Computed values

With r²SCAN, we obtain for RbK2TlI4 in P2/m, no. 10 a softest optical mode frequency at q = 0 (negative if unstable) of 24.20 cm^-1, an orientationally averaged electronic relative permittivity ε_r,∞ of 3.158 and a long-wavelength refractive index n_∞ averaged over polarisation directions of 1.777.

Calculations on Cu2MnCr3Se8 in R-3m with r²SCAN yield a cell volume per atom of 20.0 Å3/atom.

With r2SCAN+rVV10, we obtain for Ag2GaNbO2(AsO4)2 in Pna21, no. 33 a magnetization M of 0.00 μB/atom.

With r2SCAN+rVV10, we obtain for C19H18O3 in Cc, no. 9 an energy above the convex hull of 199 meV atom⁻¹, a cohesive energy of 5.06 eV atom⁻¹ and a density of 1.37 g/cm³.

With r²SCAN, we obtain for Ba6NaCd2In3 in Immm, no. 71 (+2% biaxial strain in (010), no Poisson relaxation) an average nearest-neighbor distance ⟨d_NN⟩ of 3.714 angstrom, a shortest Na–neighbor distance in the first coordination shell of 3.836 angstrom and a longest Na–neighbour distance in the first coordination sphere of 4.304 angstrom.

Calculations on Pd(AsF6)2 (01-2) in P-1, no. 2 (terminated by a half-occupied layer of F, with a half-occupied layer of F, a half-occupied layer of PdAs2, a half-occupied layer of F, a half-occupied layer of F and 2 F beneath, from the bulk band edges) with r2SCAN+rVV10 yield a valence band maximum below the vacuum level of 9.85 eV.

Calculations on TlCd2InBr6 in C2/c, no. 15 with r2SCAN+rVV10 yield a VBM-referenced center of mass of the occupied In 5s partial DOS of -2.35 eV, an In 5p orbital occupancy per atom of 0.9, a Br 4p orbital occupancy per atom of 5.5 and a VBM-referenced center of mass of the occupied Br 4p partial DOS of -2.43 eV.

Calculations on iridium-193 Mössbauer spectra of IrAu3Zn6 in P21/m, no. 11 with r²SCAN yield an Ir IS vs. Ir metal of -0.74 mm/s.